* PtHf3Se8 in P-3m1, No. 164: HSE06+D3(BJ) calculated band gap 0.82 eV